First-principles data

Crystal	Symmetry	Theory	Rigidity modulus [GPa]	Young's modulus [GPa]	Poisson's ratio ν	Theoretical density [g/cc]	Inverse volume compressibility [GPa]	Universal anisotropy index A^U
BiCuPdSe3	P212121	DFT (r2SCAN)	18.0	47.9	0.33	7.38	45.1	1.1